First-principles data

Mg₂Zn₃S₄O (C2, monoclinic); r²SCAN+D3(BJ)-ATM; unit cell volume: 366.5 Å³; number of formula units Z: 2
SrRh₃Ge₂ (Imma, orthorhombic); r2SCAN; conventional cell volume: 420.5 Å³; number of formula units Z: 4